When Ba3CrSb2O9 [P-3m1] is calculated with r2SCAN+U, the logarithmic volume derivative of the magnetic moment is 0.13 and the bulk modulus is 150 GPa.
We ran DFT-r2SCAN on Tb3FeB7 [Cmcm] (remark: 4f moments left out) and found that its logarithmic volume derivative of the magnetic moment is 3.93 and its bulk modulus is 169 GPa.
When LaY2Ru [Cmcm] is calculated with DFT-r2SCAN, the logarithmic volume derivative of the magnetic moment is 2.32 and the bulk modulus is 42.9 GPa.
When NiIrB [Fdd2] is calculated with DFT-r2SCAN, the logarithmic volume derivative of the magnetic moment is 13.3 and the bulk modulus is 230 GPa.
When FeCo5Pt6 [Immm] is calculated with DFT-r2SCAN, the logarithmic volume derivative of the magnetic moment is 0.29 and the bulk modulus is 218 GPa.
When LiEu2Fe2N3 [C2/c] is calculated with DFT-r2SCAN, the logarithmic volume derivative of the magnetic moment is 0.28 and the bulk modulus is 85.2 GPa.
When Sr6ScRu2O12 [C2/m] is calculated with DFT-r2SCAN, the logarithmic volume derivative of the magnetic moment is 0.07 and the bulk modulus is 132 GPa.
When anti-Th3P4-type Pr4Bi3 is calculated with r2SCAN+rVV10 (remark: 4f moments left out), the logarithmic volume derivative of the magnetic moment is 4.51 and the bulk modulus is 55.1 GPa.
We ran DFT-r2SCAN on Ta2Cr3Mn [R-3m] and found that its logarithmic volume derivative of the magnetic moment is 3.16 and its bulk modulus is 224 GPa.
We ran DFT-r2SCAN on half-Heusler VCoSb and found that its logarithmic volume derivative of the magnetic moment is 3.88 and its bulk modulus is 124 GPa.
When Sc12TiIn3 [P4/mmm] is calculated with DFT-r2SCAN, the logarithmic volume derivative of the magnetic moment is 0.70 and the bulk modulus is 64.5 GPa.
We ran DFT-r2SCAN on La2Co2P2N [C2/m] and found that its logarithmic volume derivative of the magnetic moment is 3.94.